FeSb3(PO4)6 (R3) by r2SCAN+U → effective density of states in the valence band at 300 K 8.7e+20 per cm³, energy separation to the next valence band of the same spin 0.00 eV, splitting between the highest spin-up and highest spin-down valence states 0.13 eV
GdLi4O6Sb (C2) by r2SCAN → effective density of states in the valence band at 300 K 1.3e+20 per cm³, energy separation to the next valence band of the same spin 0.19 eV, splitting between the highest spin-up and highest spin-down valence states 0.25 eV
CdF6Ir (R-3) by r2SCAN → effective density of states in the valence band at 300 K 1.5e+21 per cm³, energy separation to the next valence band of the same spin 0.00 eV, splitting between the highest spin-up and highest spin-down valence states 0.29 eV
B2CoF8 (C2/c) by r2SCAN+U+rVV10 → effective density of states in the valence band at 300 K 2.1e+21 per cm³, energy separation to the next valence band of the same spin 0.00 eV, splitting between the highest spin-up and highest spin-down valence states 0.89 eV
C8H20Br2CoO6 (P-1) by r2SCAN+rVV10 → effective density of states in the valence band at 300 K 4.7e+20 per cm³, energy separation to the next valence band of the same spin 0.08 eV, splitting between the highest spin-up and highest spin-down valence states 0.49 eV
Rb4Sc3Te8U (R-3m) by r2SCAN+rVV10 → effective density of states in the valence band at 300 K 6.4e+19 per cm³, energy separation to the next valence band of the same spin 0.02 eV, splitting between the highest spin-up and highest spin-down valence states 1.14 eV
Pb2IrF8 (C2/m) by r2SCAN → effective density of states in the valence band at 300 K 5.1e+20 per cm³, energy separation to the next valence band of the same spin 0.05 eV, splitting between the highest spin-up and highest spin-down valence states 0.30 eV
C8H12Cl2CuN6 (P21/c) by r2SCAN+rVV10 → effective density of states in the valence band at 300 K 7.3e+20 per cm³, energy separation to the next valence band of the same spin 0.00 eV, splitting between the highest spin-up and highest spin-down valence states 0.38 eV
C22H24N2NiO8 (P-1) by r2SCAN+rVV10 → effective density of states in the valence band at 300 K 7e+20 per cm³, energy separation to the next valence band of the same spin 0.23 eV, splitting between the highest spin-up and highest spin-down valence states 0.21 eV
Rb4BiNp3Te8 (R-3m) by r2SCAN+rVV10 → effective density of states in the valence band at 300 K 2.7e+19 per cm³, energy separation to the next valence band of the same spin 0.20 eV, splitting between the highest spin-up and highest spin-down valence states 0.26 eV
RbMnVI6 (C2) by r2SCAN+U+rVV10 → effective density of states in the valence band at 300 K 8.3e+19 per cm³, energy separation to the next valence band of the same spin 0.03 eV, splitting between the highest spin-up and highest spin-down valence states 0.41 eV
FGdO3S (P21/m) by r2SCAN → effective density of states in the valence band at 300 K 3.5e+20 per cm³, energy separation to the next valence band of the same spin 0.00 eV, splitting between the highest spin-up and highest spin-down valence states 0.03 eV
AuO4PdRb2 (Amm2) by r2SCAN → effective density of states in the valence band at 300 K 9.9e+19 per cm³, energy separation to the next valence band of the same spin 0.03 eV, splitting between the highest spin-up and highest spin-down valence states 0.23 eV
CoMgO6Sr3 (C2/c) by r2SCAN+U → effective density of states in the valence band at 300 K 1.7e+20 per cm³, energy separation to the next valence band of the same spin 0.00 eV, splitting between the highest spin-up and highest spin-down valence states 0.13 eV
CrO4P (Pnma) by r2SCAN+U → effective density of states in the valence band at 300 K 2.5e+20 per cm³, energy separation to the next valence band of the same spin 0.00 eV, splitting between the highest spin-up and highest spin-down valence states 0.88 eV